First-principles data

* Mn2Ga2AlIn (No. 25), Pmm2-ordered, unlike-pair fraction 100%: r²SCAN (remark: doubtful) energy difference ΔE with respect to the Amm2 ordered configuration 2.569 meV per atom